Computed values

We ran vdW-DF3-opt2 on kagome Sn2Fe3 and found that its total spin moment per formula unit is 6.06 μB.
We ran DFT (r2SCAN) on Ti5Nb2Mn9Zn2 (P1) (remark: the magnetic order is undecided) and found that its total spin moment is 0.00 μB per formula unit.
We ran DFT (r2SCAN) on WNaSbO6 (P21) and found that its net moment is 0.00 μB/formula unit.
When ScCo4Sn intermetallic (F-43m) is calculated with DFT (r2SCAN), the total spin moment is 6.98 μB/formula unit.